Calculated properties

With DFT (r2SCAN), we obtain for TiCaSiF$_{2}$ [P3m1] a unit cell volume of 79.20 Å³, a number of formula units Z of 1 and a volume per atom of 15.84 Å³.
Calculations on ordered AlIn0.5Ga0.5O3 [P-6m2] with DFT-PBEsol yield a unit cell volume (10 atoms) of 108.6 Å³.
Calculations on Mg2Pd3In [R-3m] with DFT (r2SCAN) yield a unit cell volume (hexagonal axes) of 328.1 Å³, a number of atoms in the cell of 18 and a volume per atom of 18.23 Å³.
Calculations on CsCl-type TlLa [Pm$\bar{3}$m] with DFT (r2SCAN) yield a unit cell volume (2 atoms) of 62.92 Å³ and a volume per atom of 31.46 Å³.